{"formula": "CsNd2CuSe4", "sg": "Cmcm", "case": "gap: HSE06, wavelength: 589, thickness: 500", "xc": "r²SCAN with independent particles and HSE06's gap, where absorption reaches 1 per μm", "remark": "by direct transitions alone, 1.17 eV above the indirect gap", "photon energy at which the absorption coefficient reaches 1 μm⁻¹ [eV]": 2.87}